Computed values

SbO2 in Fd-3m, no. 227; G0W0 from r²SCAN; band narrowing at E_F from r2SCAN to G0W0 -3 %; occupied band width W_occ (G0W0 starting from r²SCAN) 11.65 eV; G0W0 quasiparticle weight at the Fermi level (r2SCAN starting point) 0.55